Simulation summary

Within r2SCAN, LuMnRh2 [Fm-3m] is found to have a total magnetic moment of 4.61 μB/formula unit.

CrFe3P4 [#6] was studied in r2SCAN, where its net magnetic moment per formula unit equals 0.00 μB.

Within PBEsol, Cu4O3 [#141] (remark: other calculations of this phase find no net moment) is found to have a net magnetic moment per formula unit of 0.86 μB.

Within AM05, TaIrCoAl [#160] is found to have a total magnetic moment per formula unit of 0.00 μB.

HfMnAl [#38] was studied in r2SCAN, where its net magnetic moment per formula unit equals 1.01 μB.

CuCd2GaS4 [I-4] was studied in r2SCAN, where its net magnetic moment per formula unit equals 0.00 μB.

Within LDA+U, DyCuAs2 [#129] (remark: other calculations of this phase find no net moment) is found to have a magnetic moment of 4.99 μB/formula unit.

Within r2SCAN+rVV10, Cs5AuSe2 [#129] is found to have a total magnetic moment per formula unit of 0.00 μB.

Zr2RhAl3 [#194] was studied in r2SCAN, where its total spin moment equals 2.13 μB per formula unit.

Within HSE06, Ru4Ag2CuNi5 [Cm] (remark: another spin order may be lower) is found to have a magnetic moment per formula unit of 12.13 μB.

KOH·2H2O [#26] was studied in r2SCAN+rVV10, where its total spin moment equals 0.00 μB/formula unit.

MnFe(BO3)(CO3) [#13] was studied in r2SCAN, where its net moment equals 0.00 μB/formula unit.

K4InNp3Se8 [#166] was studied in r2SCAN+rVV10, where its net magnetic moment equals 11.98 μB per formula unit.

Fe2Co2Al3Si [P4/mmm] was studied in r2SCAN (remark: another spin order may be lower), where its magnetic moment equals 1.66 μB per formula unit.

Within HSE06, CdAsP [I212121] is found to have a magnetic moment per formula unit of 0.00 μB.

Within r2SCAN, Mn2GeO4 [Pnma] is found to have a magnetic moment of 0.00 μB per formula unit.